Simulation summary

formula  symmetry  theory  result
WLuO4  P2/c, #13  r²SCAN+U  Curie–Weiss θ -13 K
Cu2Se3  Fdd2, #43  r2SCAN  color coordinate L* 70; a* 3; yellowness (b*) 0.00; chroma C* 3